Calculated properties

CuH3Li (Pm-3m) / r2SCAN / total spin moment per formula unit: 0.00 μB
AsMo4Se23Ta8 (Cm) / r2SCAN+rVV10 (remark: the magnetic order is undecided) / total spin moment per formula unit: 0.95 μB
CsThBrCl3F (Pnma) / r2SCAN+rVV10 / total spin moment per formula unit: 0.00 μB
TlZn6Be6AuS14 (R3) / r2SCANh / total spin moment per formula unit: 0.00 μB
BaPdSb (P213) / r2SCAN / total spin moment per formula unit: 0.00 μB
Mg6O8VZn (P4/mmm) / r2SCAN+U / total spin moment per formula unit: 0.00 μB
NbO4Sn (Cm) / HSEsol / total spin moment per formula unit: 0.00 μB
CRb2SV (P-6m2) / PBEsol (remark: another spin order may be lower) / total spin moment per formula unit: 1.56 μB
Rb5Au4S8Cl (Pmmm) / r2SCAN / total spin moment per formula unit: 0.00 μB
La6PdSb2 (P-62m) / r2SCAN+rVV10 / total spin moment per formula unit: 0.85 μB
CrAsS (Pca21) / r2SCAN / total spin moment per formula unit: 3.0 μB
NaOTl (P21/m) / r2SCAN+rVV10 / total spin moment per formula unit: 0.00 μB
CuGaHg2S4 (I-42m) / HSE06 / total spin moment per formula unit: 0.00 μB
Sn2V (P6422) / PBE (remark: another spin order may be lower) / total spin moment per formula unit: 0.53 μB
Co2CuNi3 (Cm) / rSCAN (remark: another spin order may be lower) / total spin moment per formula unit: 5.72 μB
AgCo2La (P4/mmm) / LDA (remark: another spin order may be lower) / total spin moment per formula unit: 1.18 μB
FeLa3Sb6 (C2/m) / r2SCAN / total spin moment per formula unit: 0.00 μB
LiMg2Ni2Sb2 (R3m) / r2SCAN / total spin moment per formula unit: 0.00 μB
Ni4Pt3 (R-3m) / r2SCAN / total spin moment per formula unit: 0.00 μB
MoNiB (Pnma) / PBE / total spin moment per formula unit: 0.00 μB
Ag3CoNi4 (Cmmm) / r2SCAN+rVV10 (remark: another spin order may be lower) / total spin moment per formula unit: 4.32 μB
Rb2SrBr4 (Pbam) / r2SCAN / total spin moment per formula unit: 0.00 μB
RbK3Pa2Se6 (C2/m) / r2SCAN+rVV10 / total spin moment per formula unit: 0.00 μB
PbBe4HfO7 (P63mc) / r2SCAN / total spin moment per formula unit: 0.00 μB